Simulation summary

| Crystal | Space group | System | Method | Result |
|---|---|---|---|---|
| CsPaOS2 | P21/m | at 300 K | r2SCAN+rVV10 | median speed (heat carriers along the best direction) 1.4 km/s; median lifetime (heat carriers along the best direction) 5.9 ps |
| NbCaF$_6$ | C2/m, #12 | - | r2SCAN and HSE06 | static dielectric constant 5 |
| LaCu5In7 | Imm2 | - | r2SCAN meta-GGA | resistivity times mean free path along worst axis 20.1 ×10⁻¹⁶ Ω m² |
| Fe$_2$TeSe$_6$ | P4$_2$/mnm, #136 | - | DFT (PBEsol) | density of states within about 0.4 eV of the Fermi level 0.801 states/eV per atom; spin polarisation near the Fermi level -13.42 %; largest spin moment on one atom 1.575 μB |